First-principles data

## AlAs0.5P0.375Sb0.125/GaAs0.875P0.125 heterojunction, (001) orientation, at the in-plane lattice constant of GaAs
HSE06 + SOC results
CBM of GaAs0.875P0.125 relative to AlAs0.5P0.375Sb0.125: 0.100 eV
VBM of AlAs0.5P0.375Sb0.125 relative to GaAs0.875P0.125: -0.328 eV
calculated energy gap of AlAs0.5P0.375Sb0.125: 1.629 eV
calculated energy gap of GaAs0.875P0.125: 1.401 eV

## Al0.5625Ga0.4375As0.6875P0.3125/Al0.0625Ga0.9375As0.4375P0.5625 heterojunction, (110) orientation, at the in-plane lattice constant of GaAs
HSE06 + SOC results
CBM of Al0.0625Ga0.9375As0.4375P0.5625 relative to Al0.5625Ga0.4375As0.6875P0.3125: -0.040 eV
VBM of Al0.5625Ga0.4375As0.6875P0.3125 relative to Al0.0625Ga0.9375As0.4375P0.5625: -0.202 eV
calculated energy gap of Al0.5625Ga0.4375As0.6875P0.3125: 1.966 eV
calculated energy gap of Al0.0625Ga0.9375As0.4375P0.5625: 1.725 eV

## Zn0.9375Cd0.0625Se0.75Te0.25/Zn0.375Cd0.625S heterojunction, (001) orientation, at the in-plane lattice constant of GaAs
HSE06 + SOC results
CBM of Zn0.375Cd0.625S relative to Zn0.9375Cd0.0625Se0.75Te0.25: -0.507 eV
VBM of Zn0.9375Cd0.0625Se0.75Te0.25 relative to Zn0.375Cd0.625S: 1.09 eV
calculated energy gap of Zn0.9375Cd0.0625Se0.75Te0.25: 1.85 eV
calculated energy gap of Zn0.375Cd0.625S: 2.43 eV

## K0.5Ag0.5TaO3/KTaO3 heterojunction, (001) orientation, at the in-plane lattice constant of K0.5Ag0.5TaO3
a dielectric-dependent hybrid + SOC results
remark: this method failed a lab check: barrier for electrons
CBM of KTaO3 relative to K0.5Ag0.5TaO3: -0.083 eV

## In0.8125Ga0.1875As0.75P0.25/In0.5Ga0.5As heterojunction, (001) orientation, at the in-plane lattice constant of InP
HSE06 + SOC results
CBM of In0.5Ga0.5As relative to In0.8125Ga0.1875As0.75P0.25: 0.028 eV
VBM of In0.8125Ga0.1875As0.75P0.25 relative to In0.5Ga0.5As: -0.044 eV
calculated energy gap of In0.8125Ga0.1875As0.75P0.25: 0.668 eV
calculated energy gap of In0.5Ga0.5As: 0.652 eV

## In0.375Al0.625N/Al0.5625Ga0.4375N heterojunction, (0001) orientation, at the in-plane lattice constant of GaN
HSE06 + SOC results
CBM of Al0.5625Ga0.4375N relative to In0.375Al0.625N: 1.085 eV
calculated energy gap of In0.375Al0.625N: 2.795 eV
calculated energy gap of Al0.5625Ga0.4375N: 4.217 eV

## InAs/In0.25Al0.75As0.375Sb0.625 heterojunction, (110) orientation, at the in-plane lattice constant of InP
HSE06 + SOC results
CBM of In0.25Al0.75As0.375Sb0.625 relative to InAs: 0.748 eV
VBM of InAs relative to In0.25Al0.75As0.375Sb0.625: -0.168 eV
calculated energy gap of InAs: 0.375 eV
calculated energy gap of In0.25Al0.75As0.375Sb0.625: 0.955 eV

## AlAs0.6875P0.3125/AlAs0.9375P0.0625 heterojunction, (001) orientation, at the in-plane lattice constant of GaAs
HSE06 + SOC results
CBM of AlAs0.9375P0.0625 relative to AlAs0.6875P0.3125: 0.138 eV
VBM of AlAs0.6875P0.3125 relative to AlAs0.9375P0.0625: -0.081 eV
calculated energy gap of AlAs0.6875P0.3125: 1.930 eV
calculated energy gap of AlAs0.9375P0.0625: 1.987 eV

## In0.1875Al0.125Ga0.6875As0.6875P0.3125/In0.0625Al0.1875Ga0.75As0.8125P0.1875 heterojunction, (001) orientation, at the in-plane lattice constant of GaAs
HSE06 + SOC results
CBM of In0.0625Al0.1875Ga0.75As0.8125P0.1875 relative to In0.1875Al0.125Ga0.6875As0.6875P0.3125: 0.0807 eV
VBM of In0.1875Al0.125Ga0.6875As0.6875P0.3125 relative to In0.0625Al0.1875Ga0.75As0.8125P0.1875: -0.0138 eV
calculated energy gap of In0.1875Al0.125Ga0.6875As0.6875P0.3125: 1.59 eV
calculated energy gap of In0.0625Al0.1875Ga0.75As0.8125P0.1875: 1.65 eV

## KTaO3/SrTiO3 heterojunction, (001) orientation, at the in-plane lattice constant of KTaO3
a dielectric-dependent hybrid + SOC results
remark: this method failed a lab check: barrier for electrons
CBM of SrTiO3 relative to KTaO3: -0.002 eV

## In0.3125Ga0.6875As0.25P0.75/In0.125Ga0.875As0.625P0.375 heterojunction, (001) orientation, at the in-plane lattice constant of GaAs
HSE06 + SOC results
CBM of In0.125Ga0.875As0.625P0.375 relative to In0.3125Ga0.6875As0.25P0.75: -0.071 eV
VBM of In0.3125Ga0.6875As0.25P0.75 relative to In0.125Ga0.875As0.625P0.375: -0.175 eV
calculated energy gap of In0.3125Ga0.6875As0.25P0.75: 1.732 eV
calculated energy gap of In0.125Ga0.875As0.625P0.375: 1.486 eV

## CdS0.75Se0.0625Te0.1875/CdS0.8125Te0.1875 heterojunction, (001) orientation, at the in-plane lattice constant of CdS0.8125Te0.1875
HSE06 + SOC results
CBM of CdS0.8125Te0.1875 relative to CdS0.75Se0.0625Te0.1875: 0.0165 eV
VBM of CdS0.75Se0.0625Te0.1875 relative to CdS0.8125Te0.1875: -0.0328 eV
calculated energy gap of CdS0.75Se0.0625Te0.1875: 1.55 eV
calculated energy gap of CdS0.8125Te0.1875: 1.53 eV